monoclinic Mg34SiTe36 (space group #6) / r2SCAN+rVV10 / cell volume (Z = 1): 2371 Å³
monoclinic ordered Sn0.5Ge0.25Si0.25O2 (space group #12) / MACE-MPA-0 (machine-learned potential) / cell volume (24 atoms): 255.5 Å³
monoclinic WMoS4 (space group #8) / PBE+D3(BJ) / cell volume: 207.2 Å³ / number of formula units Z: 2
Tl3VSe4 (space group I-43m) / r2SCAN+rVV10 / cell volume (Z = 2): 463.8 Å³
monoclinic Sm2MgPtO6 (space group #14) / r²SCAN / cell volume (Z = 2): 238.2 Å³ / volume per atom: 11.91 Å³
monoclinic Ti3CuGa3 (space group #12) / r²SCAN / cell volume (28 atoms): 430.1 Å³
NiPtAs2 (space group P-3m1) / HSEsol / cell volume (Z = 1): 60.84 Å³
zinc-blende BeSe (space group F-43m) / r2SCAN+D4 / cell volume (Z = 4): 136.6 Å³ / volume per atom: 17.07 Å³
monoclinic LiAg2Al3O6 (space group #12) / r²SCAN / cell volume: 255.1 Å³ / number of atoms in the cell: 24
triclinic Cd2HgZnS4 (space group #1) / SevenNet-0 (machine-learned potential) / cell volume: 398.1 Å³ / number of formula units Z: 2 / volume per atom: 24.88 Å³
Si2GeSn (space group R3m) / PET-MAD-S 1.6 (machine-learned potential) / cell volume (hexagonal axes, 12 atoms): 292.6 Å³
hexagonal SmTaN2 (space group #194) / r²SCAN / cell volume: 101.0 Å³ / number of atoms in the cell: 8
orthorhombic OsAsP (space group #31) / r²SCAN / cell volume: 95.40 Å³ / number of atoms in the cell: 6
orthorhombic AlB6As7 (space group #42) / GFN1-xTB (tight binding) / cell volume: 998.7 Å³ / number of formula units Z: 4 / volume per atom: 17.83 Å³
NiAl (space group P3m1) / WC / cell volume: 75.28 Å³ / number of formula units Z: 3
trigonal BaSi2 (space group P-3m1) / PET-MAD-S 1.6 (machine-learned potential) / cell volume (Z = 1): 76.08 Å³